When BiAgS2 (C2) is calculated with r2SCAN+D4, the unit cell volume (Z = 2) is 185.0 Å³ and the volume per atom is 23.13 Å³.
We ran PET-MAD-S 1.6 (machine-learned potential) on Ga2AlIn2P3S3 (Pmm2) and found that its unit cell volume is 255.1 Å³ and its number of formula units Z is 1.
When Ir8Ti2CsSb2 (Amm2) is calculated with r²SCAN, the unit cell volume (26 atoms) is 574.1 Å³.
We ran OFR2 on CuAuSb (F-43m) and found that its cell volume (Z = 4) is 241.1 Å³.
When Cu6Cs4Te5 (P31m) is calculated with GGA-PBE, the cell volume V is 618.6 Å³, the number of formula units Z is 1 and the volume per atom is 41.24 Å³.
When Mo4CrV4 (C2/m) is calculated with vdW-DF2, the unit cell volume is 270.9 Å³ and the number of atoms in the cell is 18.
When Mg5Ca6Sr (Cmmm) is calculated with r²SCAN, the conventional cell volume is 813.4 Å³, the number of formula units Z is 2 and the volume per atom is 33.89 Å³.
We ran SevenNet-l3i5 (machine-learned potential) on NiBaS2 (P4/nmm) and found that its unit cell volume (8 atoms) is 175.5 Å³.
We ran GGA-PBEsol on Pt2Si (P4/nmm) and found that its cell volume V is 88.84 Å³ and its number of atoms in the cell is 6.
When CuIrMo2 (Fmmm) is calculated with HISS, the unit cell volume is 222.4 Å³ and the number of atoms in the cell is 16.
We ran r2SCAN+rVV10 on Hg4SiSe6 (Cc) and found that its cell volume V (Z = 4) is 1157 Å³ and its volume per atom is 26.29 Å³.
We ran r2SCAN+rVV10 on Fr2NaCmCl6 (Fm-3m) and found that its cell volume V is 1262 Å³ and its number of atoms in the cell is 40.
When Nb3Ta2C2N3 (Amm2) is calculated with SevenNet-0 (machine-learned potential), the unit cell volume (20 atoms) is 226.9 Å³.
We ran r²SCAN on InNb6S8 (P-3) and found that its cell volume is 275.1 Å³, its number of atoms in the cell is 15 and its volume per atom is 18.34 Å³.
We ran HSE on BaSrIrZn6 (P3m1) and found that its unit cell volume is 195.8 Å³ and its number of atoms in the cell is 9.
We ran GGA-PBEsol on SrCu2SiSe2Te2 (C2) and found that its volume of the conventional unit cell (16 atoms) is 396.7 Å³.
When Mn2TlBr6 (P-31m) is calculated with r2SCAN+U+rVV10, the cell volume V is 535.5 Å³ and the number of atoms in the cell is 18.
When PdRh2Nb (P4/mmm) is calculated with HSE, the cell volume (Z = 1) is 57.97 Å³.
When GaNi2SrSi (P4/nmm) is calculated with r²SCAN, the cell volume V (10 atoms) is 168.0 Å³.
We ran r²SCAN on Au2Ga (Cmc21) and found that its unit cell volume (Z = 8) is 412.8 Å³ and its volume per atom is 17.20 Å³.
We ran r2SCAN+rVV10 on Fe2CoS6 (P-1) and found that its unit cell volume is 245.5 Å³ and its number of atoms in the cell is 18.
We ran GGA-PBE on Al3BAs4 (R3m) and found that its unit cell volume (hexagonal axes) is 514.8 Å³ and its number of formula units Z is 3.
When GaNiS2 (I2_12_12_1) is calculated with r2SCAN+rVV10, the unit-cell volume (Z = 4) is 284.0 Å³ and the volume per atom is 17.75 Å³.
We ran r2SCAN+rVV10 on BaGe2P2 (P42mc) and found that its unit cell volume (20 atoms) is 493.8 Å³.